With r²SCAN, we obtain for RbKZnH4 (space group Cmcm, #63) an electric field gradient V_zz at Rb of -0.98 ×10²¹ V/m², a η_Q(Rb) of 0.17, a magnitude of the Rb quadrupole coupling constant of 3.16 MHz, a highest nuclear quadrupole resonance frequency of rubidium of 1.59 MHz, an electric field gradient V_zz at K of -0.96 ×10²¹ V/m² and a η_Q(K) of 0.28.
With r²SCAN, we obtain for BaNi2As4 (space group I4/mmm, #139) an electric field gradient V_zz at Ba of -5.85 ×10²¹ V/m², a η_Q(Ba) of 0.00, a magnitude of the Ba quadrupole coupling constant of 33.4 MHz, a highest nuclear quadrupole resonance frequency of barium of 16.7 MHz, an electric field gradient V_zz at Ni of -0.56 ×10²¹ V/m² and a η_Q(Ni) of 0.00.